chalcopyrite cadmium silicon arsenide, gap: HSE06, wavelength: 589, thickness: 500 | r2SCAN+rVV10 with independent particles and HSE06's gap, at 589 nm | index of refraction at 589 nm 3.89 | birefringence value (Δn) at λ = 589 nm 0.021